DFT results

Compound & Space group & Method & Result \\
\hline
InPbLiO4 & Imma & r2SCAN & volume of the conventional unit cell (Z = 4) 379.4 Å³ \\
Ac2MgHfO6 & R-3 & PBE0 & cell volume (hexagonal axes) 408.0 Å³; number of formula units Z 3; volume per atom 13.60 Å³ \\
SbAs3Te6 & Pm & r2SCAN+D3 & unit cell volume (Z = 2) 595.6 Å³ \\
ZnCAs2 & R-3m & r2SCAN & unit cell volume (hexagonal axes) 253.5 Å³; number of atoms in the cell 12 \\